DFT results

With DFT-r2SCAN, we obtain for trigonal K2S2O6 (P321) a max. electronic part of the linear EO coefficient r of 0.06 pm/V.